| compound | space group | case | method | remark | result |
|---|---|---|---|---|---|
| C6H4N2O4 | P2_1/c | pressurized to 3 GPa | HSE06+D3 | - | computed minimum vertical band gap 3.254 eV |
| α-dibismuth trimolybdenum dodecaoxide(0 0 1) slab | - | O termination above Bi (out of BiO), O (out of BiO), O, MoO2 and O | r2SCAN | - | lowest empty surface level below the bottom of the conduction band 0.13 eV; average surface stress (fxx + fyy)/2 (positive in tension) 0.4 N/m |
| CsSb2Se4 | P-1 | - | HSE06 | - | computed band-gap energy 1.57 eV |
| MgSnO3 | R3c | electrons | HSE06 with spin–orbit coupling | - | thermopower S with 1e+18 carriers/cm³ at 600 K -438 μV K⁻¹; thermopower S with 1e+19 carriers/cm³ at 600 K -245 μV K⁻¹; thermopower S with 1e+20 carriers/cm³ at 600 K -88 μV K⁻¹ |
| Cs3Bi2PuTe6 | C2/m | - | r2SCAN+rVV10 shifted to the HSE06 gap | - | computed offset of the absorption onset above the band gap 0.25 eV; direct-transition absorption onset at α = 10 × 10⁴ cm⁻¹ 3.18 eV; α at 589 nm (direct transitions only) 0.00 per μm; ideal PCE at 0.5 μm absorber thickness (direct transitions only) 9.0 % |
| SrRhPdGe2 | I-4m2 | - | r2SCAN | - | CIELAB lightness L* 71; CIELAB red-green coordinate a* 8; CIELAB b* 4; C*ab 9 |
| Ca11AlP9 | Iba2 | - | r2SCAN | - | effective mass of holes in the a direction 0.36 mₑ; hole eff. mass (c direction) 0.57 mₑ; mh* along b 1.2 mₑ |
| Mg2Ni3O8 | C2/m | - | r2SCAN+U | - | formation energy -1.46 eV/atom |
| Ba2Sn2Sb2P | C2/m | - | r2SCAN+rVV10 | - | EFG tensor eigenvalue Vzz for Ba -3.79 ×10²¹ V/m²; asymmetry parameter of the electric field gradient at Ba 0.17; unsigned quadrupole coupling constant (QCC) of Ba 21.6 MHz; highest nuclear quadrupole resonance frequency of barium 10.9 MHz; EFG tensor eigenvalue Vzz for Sn 4.66 ×10²¹ V/m²; asymmetry parameter of the electric field gradient at Sn 0.39 |
| Y3PdCu2 | Cmmm | - | r2SCAN | - | elastic constant C44 33.9 GPa; elastic constant C55 34.7 GPa; elastic constant C66 34.7 GPa |
| GaP/AlAs, pseudomorphic on AlAs0.1875P0.8125(001) | - | - | HSE06 with spin–orbit coupling | - | CBO (second layer − the first layer) -0.315 eV; VBO (first layer − the second layer) 0.005 eV; computed band gap of the first layer 2.040 eV; computed band gap of the second layer 1.730 eV |
| ordered Sn0.5Ge0.5O2 | I4_1md | at a temperature of 300 K | r2SCAN | - | a-axis lattice thermal conductivity of a single 100 nm grain 8.6 W m⁻¹ K⁻¹; intragranular κ_lat along the b axis (grain size 100 nm) 8.6 W m⁻¹ K⁻¹; lattice contribution to the thermal conductivity along c within one grain of size 100 nm 13 W m⁻¹ K⁻¹ |
| Co2Sb2TeS | P21 | - | r2SCAN | - | calculated density 7.555 g/cm^3; average nearest-neighbor distance 2.444 Å; cell parameter a 6.265 Å; length of lattice vector b 6.048 Å; unit-cell edge length c 6.296 Å; angle between the a and c axes of the conventional cell 106.2 ° |
| BiSnSbO6 | P-31c | Al on the Sn site | r2SCAN with HSE06 band edges | further charges may be stable | zero-phonon line energy E_ZPL for capture of an electron by the defect with charge 0 3.23 eV; lattice relaxation energy for electron capture by the 0 charge state 1.21 eV; mean phonon energy of the q → q − 1 electron-capture transition with q = 0 53 meV; lower-bound Huang-Rhys factor for capture of an electron by the defect with charge 0 22.8; classical ΔEb for nonradiative electron capture at charge 0 0.83 eV; emission peak energy for radiative electron capture in charge state 0 2.01 eV |
| BaGeF6 (barium fluorogermanate) | R-3m | (10-10) slab, F (out of 3 F) termination above 2 F (out of 3 F) and BaGe | r2SCAN | - | surface energy σ 0.37 J/m2 |
| magnesium metasilicate ilmenite | - | F on the O site | r2SCAN with HSE06 band edges | - | 0–0 transition energy for hole capture starting from charge state -1 6.42 eV; Franck–Condon shift for hole capture at charge -1 2.73 eV; ⟨ħω⟩ (h⁺ capture, initial q = -1) 60 meV; lower bound on the HR factor for hole capture at charge -1 45.5; classical barrier for nonradiative hole capture in charge state -1 1.25 eV; emission peak energy for radiative hole capture in charge state -1 3.69 eV |